Calculated properties

Calculations on the Al_i defect in chalcopyrite CuAlS2 (space group I-42d, No. 122) (in the growth that favours it most) with r²SCAN with HSE06 band edges yield a formation energy with Fermi level at valence band top (charge +1) of 2.97 eV, a formation energy with Fermi level at valence band top (charge 0) of 5.32 eV, a formation energy with Fermi level at valence band top (charge -1) of 8.42 eV and a formation energy with Fermi level at valence band top (charge -2) of 11.68 eV.
With r2SCAN, we obtain for La2WMoN6 (space group Pc) a volume of 13.1 Å³ per atom.
With r2SCAN, we obtain for Sr2Zr3O8 (space group C2/m, No. 12) an energy above hull of 62 meV/atom, a cohesive energy of 6.90 eV/atom and a density of 4.79 g/cm³.
With r2SCAN, we obtain for Sr2ScTaO6 (space group P4/mmm, No. 123) (on the lattice of Ba2ScTaO6) a lowest optical phonon at the zone centre (negative if imaginary) of -115.2 cm⁻¹.
Calculations on a Zr3Bi/Al2O3 stack with r2SCAN (remark: a learned potential made the glass) yield a work function of the parted electrode of 3.61 eV and a unrelaxed work of separation of 1.29 J/m².
With r²SCAN+D3(BJ)-ATM, we obtain for a neutral Ba vacancy in Ba2Ti5O9 (space group P4/mmm) (32-atom cell, from the pure elements) a formation energy of 5.00 eV.
Calculations on MgCd2Se2S (space group Cmc21) with GW (G0W0 from r²SCAN) yield a calculated least direct gap of 2.90 eV, a quasiparticle weight at valence top of 0.78, a quasiparticle weight at conduction bottom of 0.81, a calculated band gap with spin-orbit coupling of 2.82 eV and a calculated least direct gap with spin-orbit coupling of 2.82 eV.
Calculations on BaYPuO6 (space group P-31c, No. 163) with r²SCAN+U yield a nearest neighbours (Pu–O) of 2.00 Å, a nearest neighbours (Y–O) of 2.26 Å and a nearest neighbours (Ba–O) of 2.72 Å.
With r²SCAN + spin-orbit coupling, we obtain for BaZnAsF (space group P4/nmm) (remark: The undoped crystal's own electrons and holes change the coefficient by 10 μV/K or more up to 10¹⁸ per cm³ at 600 K and up to 10¹⁹ at 900 K, and the second set's often at heavier doping and lower temperature too. Those values, of which some even have their sign reversed, hang on the gap, and on giving electrons and holes the same relaxation time. r2SCAN usually makes a gap too narrow. HSE06 gives these bands a gap of 0.91 eV) a undoped Seebeck coefficient (a, 300 K) of -370 μV/K, a undoped Seebeck coefficient (a, 600 K) of -215 μV/K, a undoped Seebeck coefficient (a, 900 K) of -145 μV/K, a undoped Seebeck coefficient (c, 300 K) of -922 μV/K, a undoped Seebeck coefficient (c, 600 K) of -482 μV/K and a undoped Seebeck coefficient (c, 900 K) of -324 μV/K.
Calculations on the S_Cl defect in Suzuki-type Na6CdCl8 (site 24e at 0.24 0 0) with HSE06 yield a transition level above valence band (+3/+2) of 0.74 eV, a transition level below conduction band (+3/+2) of 4.86 eV, a transition level above valence band (+2/+1) of 0.88 eV, a transition level below conduction band (+2/+1) of 4.72 eV, a transition level above valence band (+1/0) of 1.87 eV and a transition level below conduction band (+1/0) of 3.73 eV.
With r2SCAN, we obtain for La2Ni5Zn5 (space group Pmmm, No. 47) a permittivity at 633 nm (ε1) of -4.3 and a permittivity at 633 nm (ε2) of 13.
With r2SCAN, we obtain for K2PdO2 (space group Immm, No. 71) a volume of 16.1 Å³ per atom.